Simulation summary

compound & space group & method & result \\
\hline
HfGe2 & Cmcm & GGA-PBEsol & unit cell volume 209.5 Å³; number of atoms in the cell 12; volume per atom 17.46 Å³ \\
Al2O6SnTi & P-3 & r2SCAN+rVV10 & cell volume V 233.2 Å³; number of atoms in the cell 20; volume per atom 11.66 Å³ \\
SrO & P63/mmc & r²SCAN & cell volume (4 atoms) 81.73 Å³ \\
Na8Se12Ta2W & Cc & r2SCAN+rVV10 & unit cell volume 2470 Å³; number of formula units Z 4 \\
CdF6Pd & R-3 & GGA-PBE & cell volume (hexagonal axes, 24 atoms) 356.5 Å³; volume per atom 14.86 Å³ \\
wurtzite cadmium telluride & P63mc & MACE-MPA-0 (machine-learned potential) & cell volume (Z = 2) 147.4 Å³; volume per atom 36.86 Å³ \\
Hg2S2SeZn & C2 & rev-vdW-DF2 & unit cell volume (Z = 2) 276.6 Å³; volume per atom 23.05 Å³ \\
Cu2HgSeTe3Ti & Cm & GGA-PBEsol & unit-cell volume 426.4 Å³; number of atoms in the cell 16; volume per atom 26.65 Å³ \\
Fe5Mn3 & R32 & r²SCAN & conventional cell volume (hexagonal axes, Z = 3) 317.0 Å³ \\
GeLaNbO6 & P-31c & HSE06 & cell volume 236.8 Å³; number of atoms in the cell 18 \\
MoO9W2 & Cmmm & MACE-MPA-0 (machine-learned potential) & unit cell volume 375.3 Å³; number of atoms in the cell 24; volume per atom 15.64 Å³ \\
BaCa4Cd & P4/mmm & LDA & conventional cell volume (Z = 1) 217.1 Å³ \\